Ag5AuF6 [C2/m] by hybrid DFT (HSE06) -> calculated band gap 1.8 eV